DFT results

C16H16Br2O4S2 (C2/c) by r2SCAN+rVV10 → Vzz at the S nucleus 17.2 ×10²¹ V/m², S quadrupolar asymmetry parameter ηQ 0.56, unsigned quadrupole coupling constant (QCC) of S 28.8 MHz, highest S NQR frequency 15.1 MHz, Vzz at the Br nucleus 80.2 ×10²¹ V/m², Br quadrupolar asymmetry parameter ηQ 0.05
Ga3Pd5Ba (Cmcm, #63) by r²SCAN → Vzz at the Ba nucleus 4.64 ×10²¹ V/m², Ba quadrupolar asymmetry parameter ηQ 0.13, unsigned quadrupole coupling constant (QCC) of Ba 26.5 MHz, highest Ba NQR frequency 13.3 MHz